Simulation summary

Task: estimate the HSE06 + spin-orbit coupling result for Heusler Ru2TiSn.
Answer: undoped Seebeck coefficient with scattering by density of states (600 K) 543 μV/K and undoped Seebeck coefficient with scattering by density of states (900 K) 358 μV/K

Task: estimate the r2SCAN + spin-orbit coupling result for Ag3(SO4)F (P-43m) (remark: The undoped crystal's own electrons and holes change the coefficient by 10 μV/K or more up to 10¹⁸ per cm³ at 900 K, and the second set's often at heavier doping and lower temperature too. Those values hang on the gap, and on giving electrons and holes the same relaxation time. r2SCAN usually makes a gap too narrow. HSE06 gives these bands a gap of 2.55 eV).
Answer: undoped Seebeck coefficient with scattering by density of states (900 K) -665 μV/K

Q: What does r2SCAN + spin-orbit coupling give for antiperovskite Sc3AlC (Pm-3m) (remark: The undoped crystal's own electrons and holes change the coefficient by 10 μV/K or more up to 10²⁰ per cm³ at 300 K, up to 10²¹ at 600 K and up to 10²¹ at 900 K, and the second set's often at heavier doping and lower temperature too. Those values, of which some even have their sign reversed, hang on the overlap, and on giving electrons and holes the same relaxation time. r2SCAN can close a real gap. HSE06 gives these bands no gap)?
A: The undoped Seebeck coefficient with scattering by density of states (300 K) is 10 μV/K, the undoped Seebeck coefficient with scattering by density of states (600 K) is 0 μV/K and the undoped Seebeck coefficient with scattering by density of states (900 K) is -14 μV/K.

Task: estimate the r2SCAN + spin-orbit coupling result for SnTe2S6 (C2/m) (remark: The undoped crystal's own electrons and holes change the coefficient by 10 μV/K or more up to 10¹⁸ per cm³ at 600 K and up to 10¹⁹ at 900 K, and the second set's often at heavier doping and lower temperature too. Those values hang on the gap, and on giving electrons and holes the same relaxation time. r2SCAN usually makes a gap too narrow. HSE06 gives these bands a gap of 1.13 eV).
Answer: undoped Seebeck coefficient with scattering by density of states (600 K) -662 μV/K and undoped Seebeck coefficient with scattering by density of states (900 K) -427 μV/K